Computed values

TiH2 [P42/mnm] was studied in PW91 (remark: doubtful: it includes the strain energy of another functional's geometry), where its total energy relative to the CaF₂-type structure equals 198.7 meV atom⁻¹.